DFT results

formula  symmetry  theory  result
PtLaCa  P4/mmm  r2SCAN  volume of the unit cell 99.87 Å³; number of atoms in the cell 3
AlBi2Pd3Br2  I-4m2  LDA  unit cell volume (Z = 2) 351.7 Å³
Cu4NiCo5La2  Cmmm  PBEsol  unit cell volume 340.1 Å³; number of atoms in the cell 24
face-centered cubic ruthenium metal  -  SevenNet-l3i5 (machine-learned potential)  volume of the unit cell (4 atoms) 55.92 Å³
Cd4PbTe2Se3  Cm  GAM  volume of the conventional unit cell (Z = 2) 725.9 Å³
ZnCdSi2P4  I-4  HSE06  unit cell volume 322.4 Å³; number of formula units Z 2; volume per atom 20.15 Å³
RhNiNa2O4  P2/m  r2SCAN+U  volume of the unit cell 83.68 Å³; number of atoms in the cell 8; volume per atom 10.46 Å³
B82-AlZr2  -  HSE06  cell volume V (Z = 2) 122.9 Å³